Simulation summary

formula	symmetry	case	functional	remark	result
MnCrCl6	C2	-	r2SCAN+U+rVV10	-	atomic volume 23 A^3/atom
Rb2TlCl3	Immm	-	HSE	-	calculated electronic band gap 4.9 eV
InAs(100) (F-43m) on a CuInTe2(001) (I-42d) substrate, coincidence cell 2	-	-	r2SCAN+rVV10	-	closest approach of atoms across the junction 2.36 Å
Fe4IrAl5	P4/mmm	(110) surface, 8.2 Å film	HISS	doubtful	workfunction 4.7 eV